Calculated properties

CsMgAuSe$_2$ (space group Cccm) | HSE06, on r2SCAN's cells | HSE06 bandgap pressure coefficient dE_g/dP -182.2 meV per GPa
Na3AcO3 (space group Pm-3m) | HSE06, on r2SCAN's cells | HSE06 bandgap pressure coefficient dE_g/dP -32.7 meV per GPa | V(dE_g/dV) from HSE06 2.36 eV
RbInS$_2$ (space group I$\bar{4}$m2) | HSE06, on r2SCAN's cells | HSE06 bandgap pressure coefficient dE_g/dP 105.3 meV per GPa
Na3YO3 (space group Pm-3m) | HSE06, on r2SCAN's cells | HSE06 bandgap pressure coefficient dE_g/dP 15.5 meV per GPa | V(dE_g/dV) from HSE06 -1.43 eV